Compound  Space group  System  Method  Remark  Result
SrAg3Sn intermetallic  Cm, monoclinic  -  r²SCAN  -  partial DOS of Sr 4d states at E_F per eV and Sr atom 0.45; partial DOS of Ag 4d states at E_F per eV and Ag atom 0.041; partial DOS of Sn 5s states at E_F per eV and Sn atom 0.076; partial DOS of Sn 5p states at E_F per eV and Sn atom 0.53
cesium hafnium sulfide (Cs2HfS3)  Cmcm, orthorhombic  at 300 K  r2SCAN+rVV10  -  median group velocity v_g of the heat carriers in the most thermally resistive direction 1.2 km s⁻¹; median phonon lifetime (heat-carrying modes, minimum-κ direction) 7.4 ps
lanthanum titanium rhodium germanide (La2TiRh3Ge4)  P-4m2, tetragonal  -  r²SCAN  -  magnitude of the Ti quadrupole coupling constant 9.15 MHz; max. NQR freq. (Ti) 1.96 MHz
Ca3LaY3O9  R3  -  r2SCAN+D3(BJ)-ATM  -  calculated bandgap 4.52 eV
lanthanum hafnium vanadium nitride (La2HfVN5)  Cmc2_1, orthorhombic  -  r²SCAN  -  bulk elastic modulus 137 GPa
a-Sn0.6Sc0.4O1.8/4H-SiC interface  -  -  r2SCAN with hybrid band edges  a learned potential made the glass  ΔE_v (barrier for holes) 1.993 eV
AsTe  Fm-3m  -  r2SCAN+rVV10  -  5p-projected electron count per Te site in the occupied bands 3.9; DOS-weighted average of E − E_F over occupied Te 5p states -3.74 eV
IrSn4 intermetallic  P3_121, trigonal  (0001) facet, outermost layer Sn, subsurface Ir  r²SCAN  -  E_vac − E_F 4.50 eV
Ag2Au  Cmcm  -  r²SCAN  -  imaginary part of the interband dielectric function at 0.5 eV 103; imaginary part of the interband dielectric function at 0.75 eV 31; imaginary part of the interband dielectric function at 1 eV 12; imaginary part of the interband dielectric function at 1.25 eV 6.3; imaginary part of the interband dielectric function at 1.5 eV 4.4; imaginary part of the interband dielectric function at 2 eV 3.0
CuZn2AlTe4  I-42m  -  GW (G0W0 from r2SCAN)  -  Z(VBM) 0.75; Z_CBM 0.79
BaGe3Te4  Pm  -  r2SCAN-L  -  median of the energy distribution of optical transitions 2.769 eV
CsVCl6  R-3  -  PET-OMAD-S (machine-learned potential)  -  formation energy from the elements -1.32 eV atom⁻¹
BiBa4AsO  I4mm, tetragonal  -  r2SCAN and r2SCAN+rVV10  -  static k value 25.9
Sr3ON4  I4/mmm, tetragonal  -  r2SCAN+rVV10  -  formation energy from the elements -1.22 eV atom⁻¹
Hf0.86Zr0.14O1.825N0.117 glass  -  -  r2SCAN+rVV10  a learned potential made the glass  density ρ 8.951 g/cm3; modulus of elasticity in tension 150.741 GPa; mean cation coordination number 6.373; mean nearest-neighbour bond distance 2.113 Å; E_form -3.576 eV atom⁻¹
C16H12Cl4N2  P2_1/c, monoclinic  -  r2SCAN+rVV10  -  minimum C–H interatomic distance 1.08 Å; minimum C–N interatomic distance 1.27 Å; closest C–C contact distance 1.38 Å; minimum C–Cl interatomic distance 1.73 Å
Sr2RhCu3Ga4  P-4m2  -  r²SCAN  -  modulus of rigidity (G) 29.4 GPa; modulus of elasticity in tension 77.9 GPa; transverse contraction ratio 0.33; density ρ 6.62 g/cm3; bulk modulus (K) 74.1 GPa; universal elastic anisotropy index 0.92
francium magnesium nickel fluoride (FrMgNiF6)  Imma, orthorhombic  -  r2SCAN+U  -  energy above the convex hull 12 meV/atom; density ρ 5.24 g/cm3; ΔE_f with SOC -2.850 eV atom⁻¹
Sr2SiGeH12  R-3m, rhombohedral  +1.2% biaxial strain in the (0001) plane  SOGGA  -  volume 9.8 Å3/atom
Mo3SClF23  I4mm, tetragonal  -  optB86b-vdW  -  volume 18.2 Å3/atom
hafnium platinum arsenide (Hf2PtAs)  P2_1/m, monoclinic  -  r²SCAN  -  main component V_zz of the EFG tensor at As -5.53 ×10²¹ V/m²; (V_xx − V_yy)/V_zz at the As site 0.83; magnitude of the As quadrupole coupling constant 41.6 MHz; max. NQR freq. (As) 23.1 MHz
calcium hafnium molybdenum oxide (Ca2HfMoO6)  P2_1/c, monoclinic  -  r2SCAN+U  -  formation energy from the elements -3.18 eV atom⁻¹
C12H20N2O2S  P21  -  r2SCAN+rVV10  -  effective electron mass in the a direction 1.3 m_0; electron effective mass along b 24 m_0
cesium rubidium indium fluoride (Cs2RbInF6)  Fm-3m, cubic  -  r²SCAN  has imaginary modes  minimum phonon frequency (negative if imaginary) -52 1/cm; largest phonon frequency in the Brillouin zone 507 1/cm